Calculated properties

- orthorhombic Mg5ZnGa6 in Immm: DFT-PBEsol cell volume V (Z = 2) 430.9 Å³
- tetragonal K2MgTiTe4 in I-42m: DFT-PBEsol cell volume V (Z = 2) 516.8 Å³, volume per atom 32.30 Å³
- triclinic CH3NH3TlGe2Cl5F in P1: r2SCAN+rVV10 cell volume V (17 atoms) 295.8 Å³
- triclinic C12H18Cd3N12O2S4 in P-1: r2SCAN+rVV10 cell volume V 571.2 Å³, number of atoms in the cell 51
- monoclinic TaNi2Cu in C2/m: DFT-r2SCAN cell volume V 1205 Å³, number of atoms in the cell 96
- rhombohedral AgInSeTe in R3m: DFT-PBEsol cell volume V (hexagonal axes, Z = 3) 365.1 Å³
- tetragonal Hf2Al in I4/mmm: DFT-r2SCAN cell volume V (6 atoms) 120.5 Å³, volume per atom 20.09 Å³
- monoclinic Sr2UCu2S5 in C2/m: SevenNet-0 (machine-learned potential) cell volume V 434.8 Å³, number of formula units Z 2, volume per atom 21.74 Å³
- orthorhombic CuHgSBr in Pbam: DFT-r2SCAN cell volume V (32 atoms) 759.7 Å³, volume per atom 23.74 Å³
- monoclinic RuAsP in P2/m: SCAN+rVV10 cell volume V (6 atoms) 92.59 Å³
- cubic Ni2CuAg in F-43m: DFT-PBEsol cell volume V (Z = 4) 195.3 Å³
- orthorhombic CsYCdSe3 in Cmcm: MACE-MPA-0+D3(BJ) (machine-learned potential) cell volume V 738.4 Å³, number of atoms in the cell 24